K₂Cd₃Cl₈ in R3̄m, No. 166 was studied in r²SCAN+rVV10, where its unit cell volume (hexagonal axes, Z = 3) equals 1109 Å³.

YCuGe in P6₃mc, No. 186 was studied in LDA, where its volume of the unit cell equals 106.5 Å³ and its number of formula units Z equals 2.

Within GGA-PBEsol, Mg₂ThS₄ in Cmmm, No. 65 is found to have a unit-cell volume (Z = 2) of 310.5 Å³.

LiMg2IO6 in R3 was studied in r²SCAN, where its cell volume (hexagonal axes) equals 319.8 Å³ and its number of atoms in the cell equals 30.

C16H30NiO6 in P-1 was studied in r²SCAN+rVV10, where its cell volume (Z = 1) equals 425.1 Å³ and its volume per atom equals 8.020 Å³.

ZrTaV₂Se₆ in P2₁/m, No. 11 was studied in r²SCAN+rVV10, where its unit-cell volume (20 atoms) equals 427.2 Å³.

NaAg2FeF6 in Fm-3m was studied in r²SCAN+U, where its volume of the unit cell equals 532.0 Å³ and its number of formula units Z equals 4.

Within r²SCAN+U+rVV10, KCdMnCl₆ in C2/c, No. 15 is found to have a conventional cell volume (Z = 4) of 985.0 Å³.

Ti₄Pt₄AlInSb₂ in I4̄, No. 82 was studied in GGA-PBEsol, where its conventional cell volume equals 455.2 Å³ and its number of formula units Z equals 2.

MnAgCuAl in F4̄3m, No. 216 was studied in MACE-MPA-0 (machine-learned potential), where its unit cell volume (Z = 4) equals 237.6 Å³.

Within r²SCAN+rVV10, BaSrNiRh in R3m is found to have a volume of the conventional unit cell (hexagonal axes, Z = 3) of 377.3 Å³.

CaSn₂Br₆ in P3̄1m, No. 162 was studied in r²SCAN+rVV10, where its volume of the conventional unit cell (Z = 1) equals 301.8 Å³ and its volume per atom equals 33.53 Å³.